cubic BaSrAl4 (No. 216), Ca_Sr, site fraction 1/4
functional: PET-OMAD-S (machine-learned potential)
substitution energy E_sub: -0.05 eV

orthorhombic HHgOF (No. 19), N_O, site fraction 1/8
functional: DFT (LDA)
remark: doubtful: it includes the strain energy of another functional's geometry
substitution energy E_sub: 3.64 eV

stannite Cu2ZnGeSe4 (No. 121), P_Se, site fraction 1/16
functional: PET-OMat-S (machine-learned potential)
substitution energy E_sub: 0.62 eV

tetragonal YTaGe (No. 129), In_Ge, site fraction 1/8
functional: DFT (PBEsol)
substitution energy E_sub: 1.68 eV

rhombohedral Al6BP7 (No. 160), Se_P (site 4 of 7), site fraction 1/21
functional: DFT (r2SCAN)
substitution energy E_sub: 0.79 eV

tetragonal HfNb2Mo3 (No. 123), Zr_Nb, site fraction 1/8
functional: hybrid DFT (HSE06)
remark: doubtful: it includes the strain energy of another functional's geometry
substitution energy E_sub: 0.74 eV

tetragonal Au5Ag4 (No. 139), Hg_Au (next to 4 Ag and 8 Au), site fraction 1/15
functional: hybrid DFT (HSE06)
remark: doubtful: it includes the strain energy of another functional's geometry
substitution energy E_sub: 0.17 eV

TaMn2Ga (P4/mmm), Li substituting for Ga, 1 in 8
functional: DFT (PBEsol)
substitution energy E_sub: 1.73 eV

hexagonal Y4SnN2S (No. 187), Te_S, site fraction 1/4
functional: MACE-MPA-0 (machine-learned potential)
substitution energy E_sub: 2.27 eV

cubic ScTaCr4 (No. 216), Hf_Sc, site fraction 1/4
functional: vdW-DF2
remark: doubtful: it includes the strain energy of another functional's geometry
substitution energy E_sub: -0.42 eV

tetragonal LaRh2B2N (No. 139), Cl_N, site fraction 1/5
functional: hybrid DFT (HSE06)
substitution energy E_sub: 1.91 eV

HfTe3 (P21/m), Bi substituting for Hf, 1 in 8
functional: r²SCAN+rVV10
substitution energy E_sub: 3.40 eV

monoclinic RbBeCl3 (No. 12), Ba_Rb, site fraction 1/6
functional: MS-PBEl
remark: doubtful: it includes the strain energy of another functional's geometry
substitution energy E_sub: 1.59 eV

tetragonal SrScSb (No. 139), Ti_Sc, site fraction 1/10
functional: GAM
remark: doubtful: it includes the strain energy of another functional's geometry
substitution energy E_sub: 0.77 eV

In3Te4 (R-3m), Sb substituting for In (site 1 of 2), 1 in 12
functional: optPBE-vdW
substitution energy E_sub: 0.56 eV

monoclinic LaTi3O7 (No. 11), N_O (site 5 of 7), site fraction 1/28
functional: DFT (r2SCAN)
remark: doubtful: a missing or small moment may come from starting with too little spin, or none
substitution energy E_sub: 2.67 eV

rhombohedral InGaZnO4 (No. 160), Hg_In, site fraction 1/4
functional: DFT (LDA)
remark: doubtful: it includes the strain energy of another functional's geometry
substitution energy E_sub: 4.45 eV

rhombohedral Al3B2P5 (No. 160), Pb_Al (site 2 of 3), site fraction 1/9
functional: DFT (PBEsol)
substitution energy E_sub: 2.98 eV

stannite Cu2CdGeSe4 (No. 121), Ga_Cu, site fraction 1/8
functional: hybrid DFT (HSE06)
remark: doubtful: it includes the strain energy of another functional's geometry
substitution energy E_sub: 1.63 eV

CsCl-type RhIn (No. 221), Sn_Rh, site fraction 1/16
functional: DFT (r2SCAN)
substitution energy E_sub: 3.21 eV

permingeatite (Cu3SbSe4), Ca_Sb, site fraction 1/4
functional: DFT (r2SCAN)
substitution energy E_sub: -2.51 eV

tetragonal ScSiGeTaO8 (No. 119), Zr_Ta, site fraction 1/4
functional: SevenNet-l3i5+D3(BJ) (machine-learned potential)
substitution energy E_sub: -0.21 eV

orthorhombic SnSi5C6 (No. 21), P_C (next to 4 Si), site fraction 1/12
functional: DFT (r2SCAN)
remark: doubtful
substitution energy E_sub: 2.06 eV

hexagonal ScTe (No. 194), Ta_Sc, site fraction 1/16
functional: DFT (PBEsol)
remark: doubtful: two programs disagree under PBEsol
substitution energy E_sub: 3.16 eV